Simulation summary

Formula & Symmetry & Case & Method & Eg (PBE) [eV] \\
\hline
Ti2WAl & Fm-3m & compare: structure & PBE & 0.00 \\